Simulation summary

Compound; Space group; System; Functional; Result
orthorhombic thallium(I) perrhenate; Pnma, orthorhombic; -; r2SCAN; "high-frequency relative permittivity 3.32; frequency of the lowest-lying optic mode at the zone centre -15 cm-1; maximum zone-center phonon frequency with LO-TO splitting 995 cm-1"
monoclinic TaNiGeSi; Pm, monoclinic; -; optB88-vdW; electronic density of states near the Fermi level (within about 0.2 eV) 0.426 states/eV per atom
γ-MoNi₃; -; -; PBE; net magnetization 0.00 Bohr magnetons per atom
2H-carborundum; P6₃mc, hexagonal; input structure: wurtzite (B4); RPBE; energy relative to the P63mc (form 1) phase 3.82 meV/atom
tetragonal RhHg₂; P4/mmm, tetragonal; -; PBEsol; "ρ_max/ρ_min over crystal directions 1.72; electrical resistivity due to phonon scattering at 300 K along the least resistive direction 4.36 μΩ-cm; ρ(300 K) for 8 nm × 8 nm wire 20.1 μΩ-cm; τ_Drude(300 K) 33.6 fs; plasma frequency (PBEsol) 5.36 eV; phonon-limited electrical resistivity at 77 K from the Ziman formula 1.04 μΩ-cm"
hexagonal Sr₂PdSiC₆; P6̄m2, hexagonal; -; r2SCAN; "mass density 4.25 g/cm^3; E_hull (compound itself excluded from the hull) -41 meV/atom; atomization energy per atom 6.14 eV/atom; density of states at the Fermi energy 0.35 per eV per atom"
orthorhombic Ca₂BiVO₆; Cmc2₁, orthorhombic; -; r2SCAN; net magnetization 0.00 Bohr magnetons per atom
Li2S2; P63/mmc; -; r²SCAN+rVV10; E_f -1.08 eV/atom